Calculated properties

Task: estimate the r²SCAN result for Al4 S2 Se1 Te3 [P1].
Answer: static relative permittivity 8.3

Q: What does r²SCAN give for Ba4 Bi1 O10 Sb3 [P1]?
A: The static relative permittivity is 21.9.

Task: estimate the PBEsol result for Ga1 In1 Li2 S4 [I-4] (pressurized to 8 GPa).
Answer: static relative permittivity 7.8

Task: estimate the r2SCAN and r2SCAN+rVV10 result for Ba4Ga4SnSe12 [P-421c].
Answer: static relative permittivity 11.4

Task: estimate the r²SCAN result for Cd2 S3 Se2 Zn3 [Imm2] ((010)-plane biaxial strain: +1%).
Answer: static relative permittivity 9.5

Measurements on SiO2 (P3221) find a static permittivity of 4.6 (quartz, 298 K, at 1 MHz).
Task: estimate the PBEsol result for alpha-quartz SiO2 [P3221].
Answer: static relative permittivity 4.7

When unstrained TiO2 (anatase, I41/amd) is measured, the static permittivity is 30.
Q: What does PBEsol give for anatase (TiO2) ((001)-plane biaxial strain: -2%)?
A: The static relative permittivity is 36.2.

Task: estimate the PBEsol result for Ba4 Ge1 O8 Si1 [Pmn21].
Answer: static relative permittivity 18.8

Task: estimate the PBE+U result for mullite-type BiMn2O5.
Answer: static relative permittivity 27.9

Q: What does r2SCAN+U and HSE06 give for Co1 Mo1 O6 Sr2 [P-1]?
A: The static relative permittivity is 24.4.

Task: estimate the r2SCAN+U+rVV10 and HSE06 result for Cl3 Mn1 Tl1 [Pnma].
Answer: static relative permittivity 12.1

Task: estimate the r²SCAN result for LuScO2S [P4mm].
Answer: static relative permittivity 14.9

Task: estimate the r2SCAN+U, with HSE06's ε∞ result for Cu2 Ge1 Na4 O8 Ti1 [P-1].
Answer: static relative permittivity 15.2

Task: estimate the PBEsol result for Ag1 As1 Ca1 S4 [I-4].
Answer: static relative permittivity 9.4

Q: What does r2SCAN+D3(BJ)-ATM give for F6 Fr2 Ga1 Na1 [Fm-3m]?
A: The static relative permittivity is 7.5.

Q: What does r2SCAN+U and HSE06 give for K1 O7 Si2 U1 [P4/mbm]?
A: The static relative permittivity is 9.2.

Q: What does r²SCAN give for LiAlAs2O7 [C2]?
A: The static relative permittivity is 10.3.

Measurements on K2 Mo2 O7 (P-1) find a static permittivity of 9.8 (ceramic, microwave, cold sintered, 94.1% dense).
Q: What does PBE+U give for K2 Mo2 O7 [P-1]?
A: The static relative permittivity is 12.1.

Q: What does PBEsol give for Bi1 I1 Sr2 [R-3m] (remark: doubtful)?
A: The static relative permittivity is 13.9.

Q: What does r2SCAN and HSE06 give for CsK2CoO2 [I4/mmm]?
A: The static relative permittivity is 10.6.

Q: What does r²SCAN give for LuAsO4 [I41/amd]?
A: The static relative permittivity is 9.5.

Experiment gives unstrained CaO (Fm-3m) a static permittivity of 11.8 (283 K, at 2 MHz).
Q: What does r²SCAN give for rock-salt CaO [Fm-3m] (+0.8% uniaxial strain along [110])?
A: The static relative permittivity is 14.2.

Task: estimate the PBE0 result for Ba3Si6O7(CN2)2N4 [P1].
Answer: static relative permittivity 7.9

Task: estimate the r²SCAN result for hexagonal delafossite YCuO2 ((0001)-plane biaxial strain: -1%).
Answer: static relative permittivity 10.0